r2SCAN+U gives Na₂Mn₂PdO₆ (space group C2/m, no. 12) a Bader volume averaged over Na sites of 8.1 Å³, a Bader volume averaged over Mn sites of 8.2 Å³, a Bader volume averaged over Pd sites of 11.2 Å³ and a Bader volume averaged over O sites of 14.2 Å³.

DFT-r2SCAN gives the O–Ta antisite pair in TaO₂ (space group I4₁/a, no. 88) (charge: 0) (remark: ends as another defect, in which an exchanged atom lies far from the site that it was given) an antisite pair formation energy (nearby sites) of 6.15 eV.

DFT-r2SCAN gives V₅Si₃ (space group I4/mcm, no. 140) (at 300 K) a frequency below which phonons contribute 50% of κL of 120 cm⁻¹ and a frequency below which phonons contribute 90% of κL of 249 cm⁻¹.

PET-OMat-S (machine-learned potential) predicts that FeNiCu₂ (space group P4mm, no. 99) has a formation enthalpy of 0.03 eV/atom.

r2SCAN+rVV10 gives UCl₃F (space group C2/m, no. 12) an average U Bader charge of 2.54 e, an average Cl Bader charge of -0.61 e and an average F Bader charge of -0.72 e.

DFT-r2SCAN gives ZrPd₇ (space group Fm3̄m, no. 225) a N_4d(EF) of Zr in states/(eV·Zr atom) of 0.37 and a N_4d(EF) of Pd in states/(eV·Pd atom) of 0.54.

DFT-r2SCAN predicts that NiAl₆Si₂ (space group P6̄2m, no. 189) has a ρ × λ (worst axis) of 16.5 ×10⁻¹⁶ Ω m².

DFT-HSE06 predicts that C10H13Cl3CoN4 (space group Cc) has a calculated bandgap of 3.73 eV.

DFT-r2SCAN gives zinc-blende MgTe a hole Fröhlich polaron binding energy of 44 meV and a binding energy Eb of the Frohlich electron polaron of 19 meV.

DFT-HSE06 predicts that Y₆PdCu₅ (010) (space group Cmmm, no. 65) (7.3 Å film) has a calculated bandgap of 0.00 eV.

DFT-r2SCAN gives Sc₂Se₃ (space group R3̄, no. 148) (at 600 K) a frequency below which phonons contribute 50% of κL in 100 nm grains of 57 cm⁻¹ and a frequency below which phonons contribute 90% of κL in 100 nm grains of 138 cm⁻¹.

Boltzmann equation in r2SCAN, with Li's mass set to 23 gives gamma-LiBO₂ (temperature: 300, mass of: Li, mass: 23.0) an average lattice thermal conductivity at 300 K (BTE, r2SCAN) with the atomic mass of one element changed of 19.27 W/mK, a largest principal value of the r2SCAN BTE lattice thermal conductivity tensor at 300 K with the mass of one element artificially altered of 22.22 W/mK, a lowest directional κL at 300 K (r2SCAN, phonon BTE, mass of one element altered) of 17.80 W/mK, a κL,max/κL,min at 300 K (r²SCAN, BTE, mass of one element modified) of 1.25, an orientationally averaged lattice thermal conductivity κl at 300 K with monoisotopic elements and mass substitution on one species (Peierls–Boltzmann equation, r2SCAN) of 20.18 W/mK and a mean relative phonon linewidth at 300 K (BTE, r2SCAN, one element's mass changed) of 1.38 %.

r2SCAN with spin–orbit coupling predicts that electrons in Ag2ZnSnTe2S2 (space group Fmm2) (remark: The undoped crystal's own electrons and holes change the coefficient by 10 μV/K or more up to 10¹⁹ per cm³ at 300 K, up to 10²⁰ at 600 K and up to 10²⁰ at 900 K, and the second set's often at heavier doping and lower temperature too. Those values, of which some even have their sign reversed, hang on the overlap, and on giving electrons and holes the same relaxation time. r2SCAN can close a real gap. HSE06 gives these bands a gap of 0.24 eV) has a (PF/τ)_max (300 K) of 4.0 ×10¹⁰ W/(m K² s), a (PF/τ)_max (600 K) of 14 ×10¹⁰ W/(m K² s) and a (PF/τ)_max (900 K) of 26 ×10¹⁰ W/(m K² s).

DFT-r2SCAN gives LaAu₂(SO₄)₄ (100) (space group C2/m, no. 12) (terminated by 2 O, with 2 O beneath, from the bulk band edges) a valence band maximum below the vacuum level of 7.66 eV.

DFT-r2SCAN predicts that Mg₂PaNpO₈ (space group Cmmm, no. 65) has an energy separation ΔE to the next valence band of 0.58 eV.

DFT-r2SCAN gives MgAu5Sb (space group P4/mmm) an interband contribution to ε2 at 0.5 eV of 98, an interband contribution to ε2 at 0.75 eV of 60, an interband contribution to ε2 at 1 eV of 37, an interband contribution to ε2 at 1.25 eV of 21, an interband contribution to ε2 at 1.5 eV of 16 and an interband contribution to ε2 at 2 eV of 9.6.